compound, functional, result
P63/mmc V2AlC(0001) on Pnma SnSe(100), r²SCAN+rVV10, shortest interatomic distance across the interface 2.40 Å; interface dipole barrier 0.38 eV
cubic ZnGa2O4(100)/tetragonal BaTiO3(100) stack, r²SCAN+rVV10, shortest interatomic distance across the interface 1.85 Å; interface dipole barrier -0.127 eV
rhombohedral Ti2O3(0001)/hexagonal MoSe2(0001) stack, r²SCAN+rVV10, shortest interatomic distance across the interface 2.51 Å
monoclinic TaSe3(10-1)/h-YInO3(11-20) stack, r²SCAN+rVV10, shortest interatomic distance across the interface 2.83 Å; interface dipole barrier -0.06 eV
CsCl-type NdCd(100)/cubic Y3Al5O12(100) stack, r²SCAN+rVV10, shortest interatomic distance across the interface 2.30 Å; interface dipole barrier 0.42 eV
I41md NbAs(001) on Im-3m V(100), r²SCAN+rVV10, shortest interatomic distance across the interface 2.57 Å
"cubic TiN(100)/tetragonal BaZrN2(001) stack, lattice match 2", r²SCAN+rVV10, shortest interatomic distance across the interface 2.95 Å; interface dipole barrier 0.935 eV
B20 PdGa(100)/orthorhombic Ge2ON2(010) stack, r²SCAN+rVV10, shortest interatomic distance across the interface 1.87 Å; interface dipole barrier -1.09 eV